r2SCAN gives CrMn3Pt12 (P4/mmm) a total spin moment of 16.75 μB/formula unit.

r2SCAN+rVV10 gives Sc4GeS2 (Cmcm) a total spin moment of 0.00 μB/formula unit.

r2SCAN predicts that NaBa4V3O12 (Im-3m) has a total spin moment of 0.00 μB/formula unit.

r2SCAN gives La2FePd6 (Fm-3m) a total spin moment of 0.00 μB/formula unit.